Simulation summary

DFT (r2SCAN) predicts that SrIrZnGa2 (space group #123) has an ε2 at 0.5 eV excluding the intraband (Drude) term of 3.9, an ε2 at 0.75 eV excluding the intraband (Drude) term of 4.7, an ε2 at 1 eV excluding the intraband (Drude) term of 6.1, an ε2 at 1.25 eV excluding the intraband (Drude) term of 7.0, an ε2 at 1.5 eV excluding the intraband (Drude) term of 8.2 and an ε2 at 2 eV excluding the intraband (Drude) term of 10.
DFT (r2SCAN) predicts that La2Cu4Zn3Al (space group #115) has an ε2 at 0.5 eV excluding the intraband (Drude) term of 97, an ε2 at 0.75 eV excluding the intraband (Drude) term of 65, an ε2 at 1 eV excluding the intraband (Drude) term of 49, an ε2 at 1.25 eV excluding the intraband (Drude) term of 37, an ε2 at 1.5 eV excluding the intraband (Drude) term of 23 and an ε2 at 2 eV excluding the intraband (Drude) term of 13.